r²SCAN run on Hf2Pd2In [P4/mbm] finished: density = 12.01 g/cm³, energy above competing phases = 10 meV/atom, cohesive energy = 5.34 eV/atom, states at Fermi level = 0.47 per eV per atom
PBE run on Cs4SrMnSe4 [I222] finished: density = 3.95 g/cm³, energy above competing phases = 58 meV/atom, cohesive energy = 3.06 eV/atom